| Formula | Method | Remark | Result | measured |
|---|---|---|---|---|
| johannsenite (CaMnSi$_{2}$O$_{6}$) | r²SCAN+U | - | convex hull distance ΔE$_{hull}$ 0.0 meV per atom; D$_{calc}$ 3.55 g/cm^3 | density = 3.52 g/cm³ (johannsenite) |
| Pnma SrNbO3(010) on Pm-3m UO3(100) | r²SCAN+rVV10 with HSE06 band edges | this method failed a lab check: a barrier's change between two metals on one substrate | E$_{c}$ − E$_{F}$ at the interface 0.332 eV; E$_{F}$ − E$_{v}$ at the interface 2.01 eV | - |